Computed values

Rh3Zn (space group P63/mmc) by DFT-r2SCAN → unit cell volume 109.2 Å³, number of formula units Z 2
delafossite copper(I) chromite by DFT-PBE → unit cell volume (hexagonal axes) 134.3 Å³, number of formula units Z 3, volume per atom 11.19 Å³
Cu3Sb (copper(I) antimonide) (space group P2_1/c, monoclinic) by DFT-PBEsol → volume of the conventional unit cell 254.4 Å³, number of formula units Z 4
Fe2PdNi9 (space group P4/mmm) by EAM (force field) → conventional cell volume (Z = 1) 136.7 Å³, volume per atom 11.40 Å³
TaMo (space group Cmmm, orthorhombic) by MACE-MPA-0 (machine-learned potential) → cell volume V (Z = 2) 67.24 Å³, volume per atom 16.81 Å³
HfZrSi2As2 (space group P4mm, tetragonal) by vdW-DF-cx → unit-cell volume 106.0 Å³, number of formula units Z 1
CsRbCdZn2O4 (space group Cm, monoclinic) by DFT-r2SCAN → conventional cell volume 302.3 Å³, number of atoms in the cell 18, volume per atom 16.80 Å³
NiCu2Al3 (space group Fmm2) by DFT-PBEsol → volume of the conventional unit cell (Z = 4) 320.7 Å³
LiPt2Be (space group R-3m, rhombohedral) by DFT-r2SCAN → unit-cell volume (hexagonal axes) 281.3 Å³, number of atoms in the cell 24, volume per atom 11.72 Å³
Mn2Pd5Cu (space group Cmmm, orthorhombic) by DFT-r2SCAN → volume of the conventional unit cell (Z = 2) 231.2 Å³
NaRhBr6 (space group R-3) by rMS-RPBEl → cell volume V (hexagonal axes, Z = 3) 765.5 Å³
Co2In (space group P63/mmc) by OFR2 → unit cell volume (Z = 2) 81.55 Å³, volume per atom 13.59 Å³